First-principles data

1. cubic ScHg3C (Pm-3m): DFT (PBE) volume of the unit cell (5 atoms) 105.2 Å³
2. wurtzite ZnSe (P63mc): MACE-MPA-0 (machine-learned potential) unit-cell volume (Z = 2) 95.22 Å³, volume per atom 23.81 Å³
3. thortveitite-type Sc2Ge2O7 (C2/m): DFT-LDA volume of the conventional unit cell (Z = 2) 263.1 Å³
4. Sc3Zr2 (C2/c): r2SCAN meta-GGA volume of the conventional unit cell 480.2 Å³, number of formula units Z 4, volume per atom 24.01 Å³